First-principles data

ordered Zr0.5Hf0.5S1.75Se0.25 in No. 8; SG4; cell volume V: 542.6 Å³; number of atoms in the cell: 24; volume per atom: 22.61 Å³